MoTe2 with 10^16.5 titanium dopant atoms per cubic centimetre, synthesized at 675 °C with the anion share set to 1; r2SCAN; log10 of the holes per cm³: 16.50; log10 of the solubility per cm³: 18.88; supersaturation: -0.490 eV